Calculated properties

r2SCAN+rVV10 run on K3Bi2 (C2/c, No. 15) finished: unit cell volume = 808.8 Å³, number of atoms in the cell = 20, volume per atom = 40.44 Å³
GGA-PBEsol run on TaNb5AsP5 (Imm2, No. 44) finished: unit cell volume (24 atoms) = 379.3 Å³
SevenNet-0 (machine-learned potential) run on V2MnNi3Ga2 (Pn-3m, No. 224) finished: unit cell volume (Z = 2) = 193.1 Å³, volume per atom = 12.07 Å³
GGA-PBEsol run on BaCuZnAs2 (I-4m2, No. 119) finished: unit cell volume (10 atoms) = 208.6 Å³
rev-vdW-DF2 run on As3Cl7 (P-1, No. 2) finished: unit cell volume = 621.4 Å³, number of atoms in the cell = 20, volume per atom = 31.07 Å³
r²SCAN run on Sc3GaC (Cmcm, No. 63) finished: unit cell volume = 358.0 Å³, number of formula units Z = 4
LDA run on AlB2SbAs2 (Cm, No. 8) finished: unit cell volume = 205.7 Å³, number of atoms in the cell = 12
r2SCAN+D3(BJ) run on HfPtSe2Te2 (Cm, No. 8) finished: unit cell volume (Z = 2) = 311.4 Å³
r2SCAN+rVV10 run on Dy10Se11S3 (P2/m, No. 10) finished: unit cell volume = 595.0 Å³, number of atoms in the cell = 24
BEEF-vdW run on PdCu5 (P-62m, No. 189) finished: unit cell volume = 77.88 Å³, number of atoms in the cell = 6
r2SCAN+SOC run on SrMgPd2Zn (I-4m2, No. 119) finished: unit cell volume (10 atoms) = 207.5 Å³, volume per atom = 20.75 Å³
r²SCAN run on cobalt monoboride (I41/amd, No. 141) finished: unit cell volume (16 atoms) = 122.3 Å³
HSE12s run on CuSnBiTe (R3m, No. 160) finished: unit cell volume (hexagonal axes) = 382.1 Å³, number of atoms in the cell = 12
PET-MAD-S 1.6 (machine-learned potential) run on Y2AsSb (P63/mmc) finished: unit cell volume = 220.7 Å³, number of atoms in the cell = 8
GGA-PBEsol run on CuNiSbS3 (P212121) finished: unit cell volume (24 atoms) = 427.8 Å³, volume per atom = 17.83 Å³
r2SCAN+rVV10 run on Sc5Au3 (P63/mcm, No. 193) finished: unit cell volume = 326.7 Å³, number of formula units Z = 2, volume per atom = 20.42 Å³